CoO₂S₂Sr₂Zn (space group P3m1, No. 156) by r2SCAN meta-GGA => average Bader volume per Sr atom 17.6 Å3, average Bader volume per Zn atom 13.1 Å3, average Bader volume per Co atom 13.0 Å3, average Bader volume per O atom 17.1 Å3, average Bader volume per S atom 27.6 Å3
Ge5As2Te8 (space group P-3m1) by r2SCAN+rVV10 => average Bader volume per Ge atom 19.8 Å3, average Bader volume per As atom 21.2 Å3, average Bader volume per Te atom 32.7 Å3
Cl₆KNpRb₂ (space group P2₁/c, No. 14) by r2SCAN+U => average Bader volume per Rb atom 29.8 Å3, average Bader volume per K atom 21.3 Å3, average Bader volume per Np atom 21.0 Å3, average Bader volume per Cl atom 38.3 Å3
Ga₂GeS₆Sn (space group Fdd2, No. 43) by r2SCAN+rVV10 => average Bader volume per Ga atom 11.9 Å3, average Bader volume per Sn atom 26.0 Å3, average Bader volume per Ge atom 13.2 Å3, average Bader volume per S atom 28.8 Å3
C₉H₂₀Br₅N (space group I4̄, No. 82) by r2SCAN+rVV10 => average Bader volume per C atom 8.8 Å3, average Bader volume per H atom 6.5 Å3, average Bader volume per N atom 7.2 Å3, average Bader volume per Br atom 34.6 Å3
BBaRh₄ (space group P6/mmm, No. 191) by r2SCAN meta-GGA => average Bader volume per Ba atom 21.6 Å3, average Bader volume per Rh atom 17.3 Å3, average Bader volume per B atom 7.1 Å3
AsBa₂FeO₃Sc (space group P4/nmm, No. 129) by r2SCAN meta-GGA => average Bader volume per Ba atom 24.1 Å3, average Bader volume per Fe atom 13.9 Å3, average Bader volume per Sc atom 9.1 Å3, average Bader volume per As atom 28.4 Å3, average Bader volume per O atom 15.1 Å3
Ca2Ir2Ge2C (space group C2/m) by r2SCAN meta-GGA => average Bader volume per Ca atom 13.4 Å3, average Bader volume per Ir atom 22.9 Å3, average Bader volume per Ge atom 21.0 Å3, average Bader volume per C atom 12.7 Å3
CSc₂ (space group P3̄1m, No. 162) by r2SCAN meta-GGA => average Bader volume per Sc atom 13.9 Å3, average Bader volume per C atom 20.5 Å3
F₅NaNb (space group C2/c, No. 15) by r2SCAN meta-GGA => average Bader volume per Na atom 8.5 Å3, average Bader volume per Nb atom 10.7 Å3, average Bader volume per F atom 17.3 Å3
AuCIrLa₂ (space group P4/mmm, No. 123) by r2SCAN meta-GGA => average Bader volume per La atom 21.6 Å3, average Bader volume per Ir atom 25.4 Å3, average Bader volume per Au atom 31.2 Å3, average Bader volume per C atom 11.8 Å3
HfS₆Sc₂Y (space group R3, No. 146) by r2SCAN meta-GGA => average Bader volume per Y atom 14.6 Å3, average Bader volume per Sc atom 10.5 Å3, average Bader volume per Hf atom 12.9 Å3, average Bader volume per S atom 28.7 Å3
Sr6P3F (space group Cmc21) by r2SCAN+rVV10 => average Bader volume per Sr atom 24.0 Å3, average Bader volume per P atom 49.8 Å3, average Bader volume per F atom 17.9 Å3
BiCZr₂ (space group P6₃/mmc, No. 194) by r2SCAN meta-GGA => average Bader volume per Zr atom 14.4 Å3, average Bader volume per C atom 15.7 Å3, average Bader volume per Bi atom 30.8 Å3
cryolite-type F₆Na₃V by r2SCAN+U => average Bader volume per Na atom 8.1 Å3, average Bader volume per V atom 7.7 Å3, average Bader volume per F atom 15.2 Å3
B₂Ni₄O₂₅S₆ (space group P3̄, No. 147) by r2SCAN+U => average Bader volume per Ni atom 8.9 Å3, average Bader volume per B atom 1.1 Å3, average Bader volume per S atom 3.4 Å3, average Bader volume per O atom 14.0 Å3
Ag₅Y₂Zn₅ (space group Pmmm, No. 47) by r2SCAN meta-GGA => average Bader volume per Y atom 17.1 Å3, average Bader volume per Ag atom 20.3 Å3, average Bader volume per Zn atom 16.8 Å3
Br₆KLiTh (space group P3̄1c, No. 163) by r2SCAN+rVV10 => average Bader volume per K atom 22.0 Å3, average Bader volume per Li atom 4.0 Å3, average Bader volume per Th atom 21.3 Å3, average Bader volume per Br atom 42.8 Å3
Fe₃O₁₄P₄ (space group P1, No. 1) by r2SCAN+U => average Bader volume per Fe atom 9.3 Å3, average Bader volume per P atom 2.8 Å3, average Bader volume per O atom 15.7 Å3
CaMgO₆Ti₂ (space group R3, No. 146) by r2SCAN meta-GGA => average Bader volume per Ca atom 11.3 Å3, average Bader volume per Mg atom 4.8 Å3, average Bader volume per Ti atom 7.0 Å3, average Bader volume per O atom 13.4 Å3
cubic Co₃Se₄ by r2SCAN meta-GGA => average Bader volume per Co atom 11.6 Å3, average Bader volume per Se atom 22.4 Å3
Hf₂RhZr₃ (space group Cmmm, No. 65) by r2SCAN meta-GGA => average Bader volume per Hf atom 21.1 Å3, average Bader volume per Zr atom 19.4 Å3, average Bader volume per Rh atom 25.5 Å3
Pt₂Sc₃Si₄ (space group C2/m, No. 12) by r2SCAN meta-GGA => average Bader volume per Sc atom 10.9 Å3, average Bader volume per Pt atom 25.3 Å3, average Bader volume per Si atom 17.0 Å3
betaII-Li₂O₄SiZn by r2SCAN meta-GGA => average Bader volume per Li atom 2.9 Å3, average Bader volume per Zn atom 10.5 Å3, average Bader volume per Si atom 2.8 Å3, average Bader volume per O atom 15.3 Å3